Compound; Symmetry; Theory; Bulk modulus [GPa]
tetragonal CaCu2O2; I4_1/amd; r²SCAN; 92